First-principles data

Q: What does r²SCAN give for Mg3LaH8 (2 2 1) in #221?
A: The E_surf is 0.28 J m⁻².

Q: What does r²SCAN give for GaCd2LiS4 in #121?
A: The electron effective mass m* is 0.24 m_0.

Q: What does r²SCAN give for Pt4Sr2Ge3Si in #115?
A: The Fermi-level density of states g(E_F) in the presence of SOC is 0.42 per eV per atom.

Task: estimate the r²SCAN+rVV10 result for C10H10O4S2 in #2.
Answer: hole effective mass m_h* at 16° to the [01−1] axis 0.86 m_0, hole effective mass m_h* at 11° to the [011] axis 2.2 m_0 and hole effective mass at 4 degrees from the direction perpendicular to the bc plane 10 m_0